Calculated properties

| compound | symmetry | system | theory | result |
|---|---|---|---|---|
| AlAuLa | #12 | - | AM05 | electronic DOS in a window of about ±0.2 eV centered on the Fermi energy 0.606 states/eV per atom |
| B2 ZnNi | - | - | HISS | electronic DOS in a window of about ±0.2 eV centered on the Fermi energy 0.425 states/eV per atom; average band velocity magnitude at EF 6.537 10⁵ m/s |
| Nb2PdSe6 | #12 | - | r2SCAN meta-GGA | electronic DOS in a window of about ±0.2 eV centered on the Fermi energy 0.516 states/eV per atom |
| Zr4As3O | Cmmm | - | r2SCAN+rVV10 | electronic DOS in a window of about ±0.2 eV centered on the Fermi energy 0.468 states/eV per atom |
| TaVTiC3 | #44 | - | mBEEF | electronic DOS in a window of about ±0.2 eV centered on the Fermi energy 0.367 states/eV per atom |
| GaInAs2 | #166 | under biaxial strain of +1.5% in the (11-20) plane | r2SCAN meta-GGA | electronic DOS in a window of about ±0.2 eV centered on the Fermi energy 0.534 states/eV per atom; average band velocity magnitude at EF 7.428 10⁵ m/s; strain energy 3.174 meV atom⁻¹; mean biaxial stress (tension positive) 1.657 GPa |
| CuPtW2Nb4 | #166 | - | DFT-LDA | electronic DOS in a window of about ±0.2 eV centered on the Fermi energy 1.051 states/eV per atom |
| HgPtTi | #129 | - | HSE06 hybrid DFT | electronic DOS in a window of about ±0.2 eV centered on the Fermi energy 0.492 states/eV per atom |
| Sn2ZrSe4Te2 | #156 | under biaxial strain of +1.5% in the (0001) plane | r2SCAN+D3(BJ) | electronic DOS in a window of about ±0.2 eV centered on the Fermi energy 0.096 states/eV per atom; strain energy 3.600 meV atom⁻¹; mean biaxial stress (tension positive) 1.402 GPa |
| MnPtCu2 | P4/mmm | - | PBEsol+SOC | electronic DOS in a window of about ±0.2 eV centered on the Fermi energy 0.364 states/eV per atom; max. atomic spin moment ms 3.790 Bohr magnetons; highest atom-resolved orbital moment mL in absolute value 0.041 Bohr magnetons |
| AlTi2N | #194 | - | HSE06 hybrid DFT | electronic DOS in a window of about ±0.2 eV centered on the Fermi energy 0.359 states/eV per atom |
| VTiP | #189 | - | DFT (PBEsol) | electronic DOS in a window of about ±0.2 eV centered on the Fermi energy 1.250 states/eV per atom; shear modulus (VRH average) 105.8 GPa; Hill Young's modulus EH 270.0 GPa; elastic stiffness constant C11 340.3 GPa; elastic stiffness constant C12 149.9 GPa; elastic stiffness constant C13 135.6 GPa |
| ZrSc4Al | #123 | - | HSE06 hybrid DFT | electronic DOS in a window of about ±0.2 eV centered on the Fermi energy 0.905 states/eV per atom |
| PtSrBaGe | #160 | - | r2SCAN meta-GGA | electronic DOS in a window of about ±0.2 eV centered on the Fermi energy 0.625 states/eV per atom; average band velocity magnitude at EF 3.173 10⁵ m/s |
| Y4O3 | R-3m | at 4 GPa | r2SCAN meta-GGA | electronic DOS in a window of about ±0.2 eV centered on the Fermi energy 0.415 states/eV per atom |
| MnCrAs2 | #31 | +1% biaxial strain parallel to (100), zero out-of-plane strain | DFT (PBEsol) | electronic DOS in a window of about ±0.2 eV centered on the Fermi energy 0.500 states/eV per atom; spin polarization near EF -35.68 %; max. atomic spin moment ms 2.154 Bohr magnetons; strain energy 3.265 meV atom⁻¹; mean biaxial stress (tension positive) 3.751 GPa |